Calculated properties

[HSE] triclinic Mg4N4Zr [P-1, No. 2]: magnetic moment = 0.00 μB per formula unit
[HSEsol] monoclinic BCuMg30Se32 [Cm, No. 8]: magnetic moment = 0.00 μB per formula unit
[LDA+U] trigonal nickel perrhenate (NiRe2O8) [P-3m1, No. 164]: magnetic moment = 2.00 μB per formula unit
[PBE+rVV10L] tetragonal CrO6Pb2Ti [P4/mmm, No. 123] (remark: another spin order may be lower): magnetic moment = 2.0 μB per formula unit
[r2SCAN+SOC] trigonal NiPd2 [P-3m1, No. 164] (remark: other calculations of this phase find no net moment): magnetic moment = 1.66 μB per formula unit
[r²SCAN] spinel MgNi2O4: magnetic moment = 2.00 μB per formula unit
[r²SCAN] monoclinic Cd5Mg3NSb [Cm, No. 8]: magnetic moment = 0.00 μB per formula unit
[r²SCAN] cubic Na2O12Sn2W3 [I2_13, No. 199]: magnetic moment = 0.00 μB per formula unit
[r2SCAN+rVV10] tetragonal AlAs3In2 [I-4m2, No. 119]: magnetic moment = 0.00 μB per formula unit
[r2SCAN+U] orthorhombic copper pyrovanadate (Cu2V2O7) [Fdd2, No. 43]: magnetic moment = 0.00 μB per formula unit
[r²SCAN] hexagonal GdInRh [P-62m, No. 189] (remark: the magnetic order is undecided): magnetic moment = 0.00 μB per formula unit
[GGA-PBEsol] cubic FeZn [Pm-3m, No. 221] (remark: another spin order may be lower): magnetic moment = 1.95 μB per formula unit
[r²SCAN] orthorhombic CoCuHO5V [P2_12_12_1, No. 19]: magnetic moment = 2.00 μB per formula unit
[PBE+D3] triclinic Cl6IP [P1, No. 1]: magnetic moment = 0.00 μB per formula unit
[r²SCAN] orthorhombic barium orthotitanate (Ba2TiO4) [Pnma, No. 62]: magnetic moment = 0.00 μB per formula unit
[GGA-PBEsol] Ru2CoNi2Al5 [P4/mmm]: magnetic moment = 0.40 μB per formula unit